DFT results

According to PBEsol+D3(BJ), a Sb-for-S substitution (site 1 of 3) in ordered ZnS₀.₃₇₅Se₀.₅Te₀.₁₂₅ (space group No. 6) (1 out of 6) (remark: doubtful) has a theoretical widest gap near the Fermi level of 0.701 eV.